First-principles data

At the AM05 level, MoNb [Pm$\bar{3}$m] shows a unit cell volume (2 atoms) of 32.70 Å³.
At the HSE03+SOC level, Al$_2$MoW$_5$ [P$\bar{4}$m2] shows a cell volume V of 122.0 Å³ and a number of formula units Z of 1.
At the PBE level, ZrCo3Ni2 [P6/mmm] shows a unit cell volume of 77.40 Å³ and a number of atoms in the cell of 6.
At the HSEsol level, AuK$_2$Br$_2$Cl$_2$ [Cmmm] shows a volume of the unit cell of 430.3 Å³ and a number of atoms in the cell of 14.
At the PET-OMat-S (machine-learned potential) level, fcc cobalt shows a unit cell volume (4 atoms) of 43.47 Å³ and a volume per atom of 10.87 Å³.
At the r2SCAN level, Ni$_2$Ge$_2$TeSe [P2$_1$] shows a cell volume V of 209.6 Å³ and a number of atoms in the cell of 12.
According to r2SCAN, In$_6$NAs$_5$ [P3m1] has a unit cell volume (12 atoms) of 315.0 Å³ and a volume per atom of 26.25 Å³.
According to r2SCAN+rVV10, ZrInSb [P4/nmm] has a volume of the unit cell (Z = 2) of 146.5 Å³.
According to r2SCAN, Cd$_4$STe$_3$ [Amm2] has a cell volume of 521.4 Å³, a number of formula units Z of 2 and a volume per atom of 32.59 Å³.
According to PBEsol, Ni$_{12}$Pd$_3$Mn [P4/mmm] has a unit-cell volume of 181.8 Å³ and a number of atoms in the cell of 16.
At the MACE-MPA-0 (machine-learned potential) level, Hg$_4$MgS$_3$Te$_2$ [R3m] shows a cell volume (hexagonal axes, 30 atoms) of 918.4 Å³.
At the optB88-vdW level, PtCaN [P4/mmm] shows a cell volume V of 50.15 Å³ and a number of formula units Z of 1.
At the PBEsol level, Al2Ga2N2PAs [Cm] shows a conventional cell volume (Z = 4) of 496.9 Å³.
At the r2SCAN+D3(BJ)-ATM level, C15H10O2 [P-1] shows a volume of the unit cell (Z = 2) of 505.0 Å³.
At the RPBE+D3 level, gallium phosphide [R$\bar{3}$m] shows a unit cell volume (hexagonal axes) of 253.1 Å³, a number of atoms in the cell of 12 and a volume per atom of 21.09 Å³.
At the r2SCAN+rVV10 level, CaRa$_2$I$_6$ [P$\bar{6}$2m] shows a unit-cell volume of 361.1 Å³, a number of atoms in the cell of 9 and a volume per atom of 40.12 Å³.
At the PET-MAD-S 1.6 (machine-learned potential) level, PbSnAu$_4$K$_4$ [C2] shows a volume of the conventional unit cell of 602.1 Å³ and a number of formula units Z of 2.
According to PET-OMAD-S (machine-learned potential), PdAu2 [R-3m] has a unit cell volume (hexagonal axes, 18 atoms) of 290.0 Å³.
According to HISS+SOC, CuRh$_2$Ta [Fm$\bar{3}$m] has a unit cell volume (16 atoms) of 223.3 Å³.
At the SevenNet-l3i5 (machine-learned potential) level, ZrHfN$_2$ [P4/mmm] shows a unit-cell volume (4 atoms) of 47.84 Å³.
At the PBEsol level, PdKRb$_2$Cl$_5$F [Cm] shows a volume of the conventional unit cell (Z = 2) of 532.7 Å³.
At the PBEsol level, CoRuGeSi [P2$_1$] shows a conventional cell volume of 100.4 Å³, a number of formula units Z of 2 and a volume per atom of 12.55 Å³.
At the r2SCAN+U level, YVSbO6 [Cc] shows a conventional cell volume (Z = 4) of 445.0 Å³.
At the PET-OMat-S (machine-learned potential) level, Ag$_3$Y$_2$La [P4/mmm] shows a unit cell volume of 152.7 Å³, a number of atoms in the cell of 6 and a volume per atom of 25.45 Å³.